Calculated properties

According to r2SCAN+rVV10 with HSE06 band edges, the S self-interstitial in Cu$_{3}$S$_{8}$Ta$_{2}$Tl$_{3}$ in C2 (in the growth regime where the defect forms most readily) (remark: further charges may be stable) has a charge-state +2 formation energy (E$_{F}$ at the VB maximum) of 0.59 eV, a charge-state +1 formation energy (E$_{F}$ at the VB maximum) of 0.69 eV, a charge-state 0 formation energy (E$_{F}$ at the VB maximum) of 0.64 eV, a charge-state -1 formation energy (E$_{F}$ at the VB maximum) of 2.87 eV and a charge-state -2 formation energy (E$_{F}$ at the VB maximum) of 5.02 eV.